Calculated properties

r2SCAN meta-GGA gives YC in C2/m, monoclinic a magnetic moment of 0.00 μB/formula unit.

DFT-LDA predicts that Fe2Te3 in P-31c (remark: another spin order may be lower) has a magnetic moment of 1.86 μB/formula unit.

r2SCAN meta-GGA gives Cu2InGaTe4 in I-42m, tetragonal a magnetic moment of 0.00 μB/formula unit.

r2SCANh predicts that MnO2 in Pbca has a magnetic moment of 0.00 μB/formula unit.

r2SCAN+rVV10 gives CaPb2SnTe2Se2 in P4/mmm, tetragonal a magnetic moment of 0.00 μB/formula unit.

r2SCAN+U predicts that CuFeNbO6 in P2_1, monoclinic has a magnetic moment of 0.00 μB/formula unit.

rMS-RPBEl predicts that NaCrSe2 in R3m, rhombohedral (remark: another spin order may be lower) has a magnetic moment of 3.0 μB/formula unit.

r2SCAN+rVV10 gives LiMnScSe3 in P6_322, hexagonal a magnetic moment of 0.00 μB/formula unit.

r2SCAN meta-GGA gives BaCuSn in P63/mmc a magnetic moment of 0.00 μB/formula unit.

r2SCAN meta-GGA gives LiCa3Sb in Cmcm, orthorhombic a magnetic moment of 0.00 μB/formula unit.

r2SCAN+rVV10 gives RbCuTe3 in P-1 a magnetic moment of 0.00 μB/formula unit.

r2SCAN meta-GGA predicts that LaOF in P-43m has a magnetic moment of 0.00 μB/formula unit.

r2SCAN meta-GGA predicts that ThFePb in P-62m, hexagonal (remark: another spin order may be lower) has a magnetic moment of 1.38 μB/formula unit.

r2SCAN meta-GGA predicts that Ru7Nb3O20 in Pmmn, orthorhombic (remark: the magnetic order is undecided) has a magnetic moment of 0.00 μB/formula unit.

r2SCAN meta-GGA gives LiCuFeF4 in P4122 (remark: another spin order may be lower) a magnetic moment of 4.00 μB/formula unit.

r2SCAN meta-GGA gives NaBaAgSiO4 in P2_12_12_1, orthorhombic a magnetic moment of 0.00 μB/formula unit.

r2SCAN meta-GGA gives BaTaSe3 in P6_3/mmc, hexagonal a magnetic moment of 0.00 μB/formula unit.

DFT (PBE) gives Ni2ZrTiO6 in R3, rhombohedral (remark: another spin order may be lower) a magnetic moment of 4.0 μB/formula unit.

LAK predicts that Fe3MoAl2 in P3m1 (remark: another spin order may be lower) has a magnetic moment of 7.29 μB/formula unit.

r2SCAN meta-GGA predicts that Re3Co in P63/mmc has a magnetic moment of 0.7 μB/formula unit.

r2SCAN+rVV10 predicts that MoAl4 in Cm, monoclinic has a magnetic moment of 0.00 μB/formula unit.

r2SCAN+U predicts that La2NiRuO6 in R-3, rhombohedral has a magnetic moment of 0.00 μB/formula unit.

r2SCAN meta-GGA predicts that Na2MgHgSb2 in P-4m2, tetragonal has a magnetic moment of 0.00 μB/formula unit.

r2SCAN+rVV10 predicts that Mg9Se8Br2 in R-3m, rhombohedral has a magnetic moment of 0.00 μB/formula unit.

r2SCAN meta-GGA predicts that Li2SnSiS4 in I-42m, tetragonal has a magnetic moment of 0.00 μB/formula unit.

r2SCAN+rVV10 predicts that AgHg2BSe4 in I-4, tetragonal has a magnetic moment of 0.00 μB/formula unit.

r2SCAN meta-GGA gives NiZnGe in F-43m, cubic a magnetic moment of 0.00 μB/formula unit.

r2SCAN meta-GGA gives Ho4GeSi3 in Pmm2, orthorhombic (remark: 4f moments left out) a magnetic moment of 0.00 μB/formula unit.

r2SCAN meta-GGA predicts that Ca3NCl3 in I4_132, cubic has a magnetic moment of 0.00 μB/formula unit.

PBE+U gives Eu5BGe3 in P6_3/mcm, hexagonal (remark: another spin order may be lower) a magnetic moment of 36.66 μB/formula unit.

DFT-LDA gives B2 CoFe in Pm-3m, cubic a magnetic moment of 4.37 μB/formula unit.

r2SCAN meta-GGA gives SmCl2F in C2/c, monoclinic (remark: 4f moments left out) a magnetic moment of 0.00 μB/formula unit.